First-principles data

compound; space group; case; theory; remark; result
V10Si6N; P-31m; -; r2SCAN meta-GGA; -; density of electronic states at ε_F 0.67 per eV per atom
Ta2MnB2; P4/mbm; -; r2SCAN meta-GGA; -; density of electronic states at ε_F 0.41 per eV per atom
Li2Cu2TiTe4; C2/m; -; HSE06 hybrid DFT; -; largest magnitude of the magnetisation integrated over one Ti-centred atomic sphere 0.34 μB
YZnAsO; R-3m; neutral Y vacancy, 32-atom cell; r2SCAN meta-GGA; doubtful: the moment doesn't fit the electron count, so bands are partly filled on this k-mesh; "net spin magnetization integrated over the cell 0.623 μB; highest spin moment of any atom 0.045 μB"
Ga7Te10; R32; -; HSE06 hybrid DFT; -; "intrinsic S_aa(900 K) -371 μV/K; intrinsic c-axis thermopower at 900 K -516 μV/K"
ordered MoVS1.5Te2.5; P3m1; -; HSE12; -; highest spin moment of any atom 1.649 μB
BaSr3In5Ga3Ge15; R3; temperature: 300; r2SCAN meta-GGA; -; "lattice thermal conductivity along the most conductive direction at room temperature (BTE, r2SCAN) 0.45 W m⁻¹ K⁻¹; isotopically pure average lattice thermal conductivity at room temperature (r2SCAN, BTE) 0.41 W m⁻¹ K⁻¹; four-phonon contribution to the total scattering rate of heat-carrying phonons at room temperature (BTE, r2SCAN) 12.9 %; cutoff MFP giving half of the total lattice thermal conductivity at room temperature by the BTE with the r2SCAN meta-GGA 5.5 nm; phononic thermal conductivity κ_ph parallel to the crystallographic a axis at room temperature from the BTE at the r2SCAN level 0.39 W m⁻¹ K⁻¹; r2SCAN lattice thermal conductivity κ_L in the b direction at room temperature from the phonon Boltzmann equation 0.39 W m⁻¹ K⁻¹"
Ni2V2O7; C2/c; -; r2SCAN meta-GGA; not the ground state; "polycrystalline shear wave velocity 3.024 km s⁻¹; θ_D from elastic constants 429.4 K"
I4/mmm Ca4As2O(001) on I4/mmm Ca4P2O(001); -; -; r2SCAN+rVV10; -; "interface separation energy 1.55 J/m²; shortest interatomic distance across the interface 2.88 Å; interface dipole Δ 0.221 eV"
Al2BP2As; I-4m2; -; PET-MAD-S 1.6+D3(BJ) (machine-learned potential); -; "modulus of rigidity (Hill average) 60.29 GPa; Hill Young's modulus E_H 149.8 GPa; stiffness matrix element C11 176.5 GPa; stiffness matrix element C12 33.52 GPa; stiffness matrix element C13 67.60 GPa; stiffness matrix element C33 189.1 GPa"
Fe3Co3Be2; P4mm; -; revTPSS; -; "largest local moment 2.60 μB; saturation magnetisation μ_0M_s 1.57 T; magnitude of the spin polarisation P at the Fermi energy 29 %; ferromagnetic stabilization energy relative to the lowest competing magnetic order 21 meV per magnetic atom"
a-Te-Ge-Se (26 at.% Ge and 24 at.% Se, balance Te); -; -; r2SCAN+rVV10; a learned potential made the glass; "site-averaged Ge Born charge 2.24 e; site-averaged Se Born charge -1.61 e; site-averaged Te Born charge -0.40 e"
Ti3TaFe2; P4/mmm; -; r2SCAN meta-GGA; -; bandgap calculated with spin–orbit coupling (SOC) 0.00 eV
AgIrS2; P21/m; electron transport; HSE06+SOC; -; "thermopower at room temperature for a doping level of 1e+18 cm⁻³ -526 μV/K; thermopower at room temperature for a doping level of 1e+19 cm⁻³ -330 μV/K; thermopower at room temperature for a doping level of 1e+20 cm⁻³ -149 μV/K; thermopower at room temperature for a doping level of 1e+21 cm⁻³ -43 μV/K"
Ge/MgSSe (Se fraction 0.0625) (substrate: GaAs(110)); -; -; HSE06+SOC; -; "valence band discontinuity ΔE_v (positive if higher in Ge) 3.148 eV; theoretical energy gap of Ge 0.711 eV; theoretical energy gap of MgS0.9375Se0.0625 4.340 eV"
NiPt2; P-3m1; -; r2SCAN meta-GGA; -; "magnitude of the Ni spin magnetic moment with spin-orbit coupling 1.14 μB; magnitude of the Pt spin magnetic moment with spin-orbit coupling 0.17 μB"
TiMnTe4; P-3m1; Bi-on-Ti substitution (BiTi), 1 out of 4; HSEsol; -; "net spin magnetization integrated over the cell 12.35 μB; highest spin moment of any atom 4.056 μB"
LiZn2InTe4; I-4; -; HSE06 hybrid DFT; -; volume per atom 30.8 Å³ per atom
WFe4Pt5; P4/mmm; -; r2SCAN meta-GGA; -; "avg. Bader charge (W) 0.93 e; avg. Bader charge (Fe) 0.76 e; avg. Bader charge (Pt) -0.79 e"
Co5Ge3(221) surface; Cmmm; outermost layer CoGe, subsurface Co3Ge; r2SCAN meta-GGA; -; sphere-integrated magnetic moment of the topmost cobalt atoms 1.33 μB
LiBiF6; R-3; -; HSE06 hybrid DFT; -; "theoretical smallest direct band-gap energy E_g,dir 5.22 eV; bandgap calculated with spin–orbit coupling (SOC) 5.20 eV; theoretical lowest direct energy gap with spin–orbit effects 5.25 eV"
CaAgAl; P-62m; -; r2SCAN meta-GGA; -; "Ag–Al nearest-neighbor distance 2.74 Å; Ca–Ag nearest-neighbor distance 3.02 Å"
Ca2ZnAl3; Cm; -; r2SCAN meta-GGA; -; "plasma frequency ω_p 3.69 eV; rms Fermi velocity ⟨v_F²⟩^(1/2) 5.56 ×10⁵ m/s; ρ·λ 21.7 ×10⁻¹⁶ Ω m²; smallest intraband plasma frequency 3.27 eV; maximum plasma frequency 4.24 eV; resistivity–mean free path product along the best axis 18.2 ×10⁻¹⁶ Ω m²"
ScZnSi; Pnma; -; r2SCAN meta-GGA; -; "ε_2^inter(3 eV) 17; ε_2^inter(5 eV) 11"
ScTi3Sb2P2; P3m1; -; PET-OMat-S (machine-learned potential); -; frequency of the lowest Γ-point optical mode (negative values denote imaginary frequencies) 87.07 cm-1
CaInF5; C2/c; -; r2SCAN with HSE06 band edges; only lower bounds; "p-type pinning level above the valence band edge 1.26 eV; n-type doping limit below the CBM 1.28 eV"
amorphous titanium aluminum zirconium silicon oxide (Al/(Ti+Al+Zr+Si) = 0.18, Zr/(Ti+Al+Zr+Si) = 0.18, Si/(Ti+Al+Zr+Si) = 0.05); -; -; r2SCAN+rVV10; a learned potential made the glass; "ion-clamped dielectric constant 4.62; static dielectric constant ε_0 20.8"
Al4NP2As; Pmm2; -0.5% uniaxial deformation along [001]; DFT (PBEsol); -; volume per atom 17.8 Å³ per atom
HfZrCu2Ge4; P4mm; -; r2SCAN meta-GGA; -; formation energy -0.46 eV atom⁻¹
Ti2GaC(10-10)/SnO2(110) junction; -; -; r2SCAN+rVV10; -; "shortest interatomic distance across the interface 1.89 Å; interface dipole Δ -1.96 eV"
amorphous zinc tin tungsten oxide (Sn/(Zn+Sn+W) = 0.33, W/(Zn+Sn+W) = 0.19); -; -; r2SCAN+rVV10; a learned potential made the glass; "density ρ 6.430 g/cm^3; E 89.2 GPa; mean cation coordination number 5.09; mean bond length 1.993 Å; energy of formation ΔE_f -1.83 eV atom⁻¹"
NaAuO2; Cmcm; -; HSE06 hybrid DFT; -; "theoretical smallest direct band-gap energy E_g,dir 3.37 eV; bandgap calculated with spin–orbit coupling (SOC) 2.87 eV; theoretical lowest direct energy gap with spin–orbit effects 3.42 eV"